First-principles data

Task: estimate the r2SCAN result for ordered Hf0.5Ti2.5C2 (No. 12).
Answer: unit cell volume (20 atoms) 253.6 Å³

Task: estimate the HISS result for Pb2IrRhN2 (Pmmm).
Answer: unit cell volume (6 atoms) 111.8 Å³